r2SCAN+rVV10 with HSE06 band edges run on YBiSe₃ (#11), V_{Se}, 2e (0.75, 0.25, -0.02), under optimal growth conditions for forming this defect (remark: further charges may be stable) finished: defect formation energy at the valence band maximum (q = +2) = -0.42 eV, defect formation energy at the valence band maximum (q = +1) = 0.39 eV, defect formation energy at the valence band maximum (q = 0) = 0.93 eV, defect formation energy at the valence band maximum (q = -1) = 2.45 eV, defect formation energy at the valence band maximum (q = -2) = 3.57 eV
r2SCAN run on La3Ir7Ga2 (R-3m) finished: unscreened plasma energy of the conduction electrons = 2.08 eV, energy of the lowest plasmon mode = 12.96 eV, −Re(ε)/Im(ε) at a wavelength of 633 nm = 0.25, solar energy absorption of an opaque layer = 37 %, luminous transmittance of a 10 nm thick film = 18 %, width of the energy range where the principal components of Re ε differ in sign = 0.00 eV
r2SCAN+U run on CoGaAlO₄ (#91) finished: convex hull distance ΔE_hull = 4 meV/atom, crystallographic density D_x = 5.23 g/cm3
r2SCAN run on Hf₈C₂N₃ (310) (#12) finished: surface energy σ = 2.4 J m⁻²
r2SCAN run on Ag₂ZnSiSe₄ (#82) finished: crystallographic density D_x = 5.38 g/cm3, decomposition energy ΔE_d (compound minus competing phases) = 6 meV/atom, cohesive energy = 3.22 eV/atom
r2SCAN + SOC run on TaCrIr₂ (#123) finished: m_orb(Cr) for M ∥ b = 0.034 μ_B
r2SCAN run on LuCuO₂ (#166) finished: shear modulus G = 40 GPa, tensile modulus = 110 GPa
PET-OMAD-S (machine-learned potential) run on Hf₄InTe₈ (#166), neutral V_{In}, vs. pure elements, 52 atoms/cell finished: E_f = -0.1 eV
r2SCAN run on NaBa3RuO6 (R-3c) finished: one-dimensional rms displacement of Na atoms at 0 K = 0.061 Å, one-dimensional rms displacement of Ba atoms at 0 K = 0.036 Å, one-dimensional rms displacement of Ru atoms at 0 K = 0.031 Å, one-dimensional rms displacement of O atoms at 0 K = 0.059 Å
PBEsol run on CaInGe (#156) finished: calculated VBM–CBM gap = 0.0 eV
r2SCAN+rVV10 run on P6/mmm TiB2(10-12) on Fm-3m NiO(100) (remark: this method failed a lab check: work of separation) finished: work of separation W_sep = 3.10 J m⁻²
r2SCAN run on MgCdS₂ (#12) finished: compression modulus = 81 GPa
r2SCAN+DMFT at 600 K with a fixed double counting, paramagnetic run on Y₆Co₁₃Cu₅ (#38) finished: band gap of the paramagnetic state from DMFT = 0.0 eV, maximum DMFT instantaneous local moment √⟨m_z²⟩ = 1.48 μ_B, largest PM-state long-lived site magnetic moment along one axis calculated with DMFT = 0.55 μ_B
r2SCAN run on hexagonal InGaO₃, uniaxially strained by -1.5% along [112̄0] finished: lowest optical phonon frequency at Γ (imaginary shown as negative) = 85.57 cm^-1, mean electronic dielectric constant ε_∞ = 4.080, mean long-wavelength refractive index = 2.020
r2SCAN+rVV10 run on P63mc ZnO(11-20) on Pnma Ca2GeO4(010), fit 2 finished: work of separation W_sep = 1.28 J m⁻², shortest nearest-neighbor distance across the interface = 1.89 Å, interface dipole barrier = 1.56 eV
r2SCAN run on IrAl₃ (#63) finished: reflectivity for light of wavelength 450 nm = 49 %, reflectivity for light of wavelength 550 nm = 52 %, reflectivity for light of wavelength 633 nm = 53 %, reflectivity for light of wavelength 650 nm = 53 %